monoclinic InAlS3 [Cc]
functional: AM05
cell volume V: 542.8 Å³
number of formula units Z: 4

rhombohedral barium hexafluoroplatinate [R-3]
functional: GGA-PBE
unit-cell volume (hexagonal axes, 24 atoms): 368.2 Å³
volume per atom: 15.34 Å³

tetragonal Os2RuNbLu2 [P4/mmm]
functional: r2SCAN meta-GGA
cell volume (Z = 1): 104.6 Å³

rhombohedral ordered PbTe0.5S0.5 [R-3m]
functional: GGA-PBE
cell volume (hexagonal axes, 12 atoms): 375.2 Å³